DFT results

At the r2SCAN+rVV10 level, Cs2Mg3S4 (space group Ibam) shows an electric field gradient (EFG) V_zz at cesium nuclei of 3.41 ×10²¹ V/m², an asymmetry parameter of the electric field gradient at Cs of 0.06, a magnitude of the Cs quadrupole coupling constant of 0.283 MHz, a highest pure quadrupole resonance frequency of cesium of 0.061 MHz, an electric field gradient (EFG) V_zz at sulfur nuclei of -1.18 ×10²¹ V/m² and an asymmetry parameter of the electric field gradient at S of 0.90. According to DFT (r2SCAN), intermetallic YCo3Sn2 (space group P6/mmm) has an electric field gradient (EFG) V_zz at yttrium nuclei of -0.37 ×10²¹ V/m², an asymmetry parameter of the electric field gradient at Y of 0.00, an electric field gradient (EFG) V_zz at cobalt nuclei of -4.47 ×10²¹ V/m², an asymmetry parameter of the electric field gradient at Co of 0.21, a magnitude of the Co quadrupole coupling constant of 45.3 MHz and a highest pure quadrupole resonance frequency of cobalt of 9.67 MHz.